DFT results

Compound; Space group; Case; Method; Remark; Result
monoclinic Sc₄Mg₃Ag₃ intermetallic; P2₁/m, monoclinic; -; r2SCAN; -; "volumetric mass density 4.61 g/cm^3; E_compound − E_competing phases -11 meV/atom; E_coh 3.17 eV per atom; total density of states (TDOS) at E_F 0.77 per eV per atom"
a-Fe₆₈Si₁₇B₁₅; -; -; r2SCAN; a learned potential made the glass; "gravimetric density 6.795 g/cm^3; average CN 11.92; avg. bond length 2.483 Å; energy of formation -0.050 eV per atom"
LaRhPdIn; P-3m1; -; r2SCAN; -; "main component V_zz of the EFG tensor at Pd 3.69 ×10²¹ V/m²; electric field gradient asymmetry η at the palladium nucleus 0.00; absolute value of the nuclear quadrupole coupling constant of palladium 58.8 MHz; highest-frequency Pd NQR line 17.7 MHz"
orthorhombic NbOF₃; Cmcm, orthorhombic; V_F, Wyckoff site 8g, x = 0.22, y = 0.29, z = 0.25, growth conditions minimizing the defect's E_form; r²SCAN+rVV10 with HSE06 band edges; further charges may be stable; defect formation energy at mid-gap -1.45 eV
tetragonal Sr₂Pt₄AgZn₃ intermetallic; P4̄m2, tetragonal; -; r2SCAN; -; "imaginary part of the interband dielectric function at 3 eV 11; imaginary part of the interband dielectric function at 5 eV 4.8"
BiIn2GaS6; P21/m; at 300 K; r²SCAN+rVV10; -; "cubic-to-harmonic force ratio in percent at classical thermal displacements 18; percentage contribution of four-phonon processes to the scattering of heat-carrying phonons 7; 100 × κ_C/(κ_P + κ_C) 10"
Ba2SeF2; Fddd; -; r²SCAN+rVV10; -; "m_h* (∥ b) 0.66 m_e; effective mass of holes in the a direction 1.3 m_e; m_h* (∥ c) 5.3 m_e"
NaCrVF6; P-31c; -; r²SCAN+U; -; saturation magnetization 0.61 T
rhombohedral MnMo₄ intermetallic; R3̄m, rhombohedral; -; HSE06; "not the ground state; doubtful"; "arithmetic mean of the Voigt and Reuss shear moduli 82.45 GPa; VRH Young's modulus 219.4 GPa; single-crystal elastic constant C11 318.6 GPa; single-crystal elastic constant C12 190.5 GPa; single-crystal elastic constant C13 142.2 GPa; single-crystal elastic constant C33 354.7 GPa"
NaLi2NpBr6; R3; -; r²SCAN+rVV10; -; "formation energy relative to the convex hull 45 meV/atom; E_coh 3.61 eV per atom; volumetric mass density 4.51 g/cm^3; ΔE_f with SOC -1.765 eV per atom"
tetragonal SrMgAu₅ intermetallic; I4̄m2, tetragonal; -; r2SCAN; -; "CIELAB lightness 87; a* coordinate in CIELAB color space -4; CIELAB b* 12; C* value in CIELAB color space 13"
monoclinic TaV₂Mo₈ intermetallic; C2/m, monoclinic; -; r2SCAN; -; product of resistivity and electron mean free path along the least favourable axis 9.98 ×10⁻¹⁶ Ω m²
Ba2AgZn2Al; Ibam; -; r2SCAN; -; "spectral reflectance R(λ) at 450 nm 58 %; spectral reflectance R(λ) at 550 nm 59 %; spectral reflectance R(λ) at 633 nm 60 %; spectral reflectance R(λ) at 650 nm 60 %"
rhombohedral palladium telluride (Pd₂₀Te₇); R3̄, rhombohedral; -; r2SCAN; metallic, and in good metals electrons carry most of the heat; "Wiedemann–Franz estimate of the electron thermal conductivity in PBEsol at room temperature 7.5 W/(m K); ratio of bulk to shear moduli (K/G) 5.37; longitudinal sound velocity v_L 3.79 km/s; shear wave velocity 1.46 km/s; mean acoustic wave velocity 1.66 km/s; θ_Debye 191 K; κ_ph,min 0.56 W/(m K)"
rhombohedral GeBi₂Se₄; R3̄m, rhombohedral; -; PBEsol; -; atomic volume 24.6 Å³/atom
CaMg6Cu6; Immm; -; r2SCAN; -; "width of the photon-energy range with hyperbolic dispersion 0.00 eV; average imaginary part of the interband relative permittivity (800–2500 nm) 41"